Calculated properties

K2MnBr4 (P21/m) was studied in r2SCAN+U+rVV10, where its largest spin moment within a sphere equals 4.39 μB.